DFT results

| Formula | Space group | System | measured | Theory | Remark | Result |
|---|---|---|---|---|---|---|
| W2Mo2S3Se5 | P3m1 | - | - | GGA-PBE | - | calculated band-gap energy 0.50 eV |
| ordered In0.5Al0.5N | P3m1 | +1.6% biaxial strain in the (0001) plane | - | SevenNet-l3i5 (machine-learned potential) | - | E(ε) − E(0) 6.384 meV atom⁻¹; direction-averaged in-plane stress σ_ip (positive for tension) 4.710 GPa |
| Au2S | Pn-3m | at 4 GPa | - | PBE+D4 | - | reciprocal of the direction-averaged inverse hole effective mass 0.368 m₀ |
| SnZnGeO5 | C2/c | - | - | r²SCAN | - | electron band mass 0.29 m₀ |
| InNi2Sb | Pmn21 | - | - | MACE-MPA-0 (machine-learned potential) | - | formation energy per atom -0.14 eV atom⁻¹ |
| HfNiGa | P-62m | - | - | r²SCAN | - | shear modulus 92.6 GPa; modulus of elasticity 234 GPa |
| PaRa2TlO6 | C2/m | - | - | r²SCAN | - | density ρ 9.49 g cm⁻³; formation energy ΔE_cp relative to the most competing phases -55 meV atom⁻¹; cohesive energy (E_coh) 5.66 eV atom⁻¹ |
| D022 TiAl3 | I4/mmm | - | - | PET-OMAD-S (machine-learned potential) | - | frequency of the lowest Γ-point optical mode (negative values denote imaginary frequencies) 200.6 cm^-1 |
| IrNi5Co | P1 | - | - | PBEsol+DMFT at 600 K with a fixed double counting | - | smaller of the magnetic-ion shares of the valence and conduction band edge states in DMFT, taken as 0 when no gap exists or a wide band sets it 0.0 % |
| (CO2)(C3N3Cl3) | C2/m | - | - | r2SCAN+D4 | - | formation energy per atom -0.35 eV atom⁻¹ |
| CuBa3 | P-6m2 | - | - | r²SCAN | - | density ρ 3.84 g cm⁻³; cohesive energy (E_coh) 2.39 eV atom⁻¹ |
| NiHfGeSi | Pmn21 | +2.4% biaxial strain in the (010) plane, other dimensions held | - | GGA-PBEsol | - | calculated band-gap energy 0.00 eV |
| 10^19.1 cm⁻³ Be-doped BP from growth at 1100 °C and anion share 0.7 | - | - | - | VASP (PBEsol with hybrid band edges) | in holes, at the solubility limit | base-10 logarithm of the doping limit per cm³ 18.38 |
| WTa2CN2 | P3m1 | - | - | PET-MAD-S 1.6 (machine-learned potential) | - | V/N 10.7 Å^3/atom |
| Sb2O3 | Cmcm | - | Sb4O6 (senarmontite, Fd-3m): formation enthalpy -344.3 kcal/mol (298 K) | GGA-PBE | - | formation energy per atom -1.25 eV atom⁻¹ |
| MgGeN2 | P3m1 | - | - | DFT-LDA | without LO-TO splitting | top zone-centre optical mode 826 cm^-1 |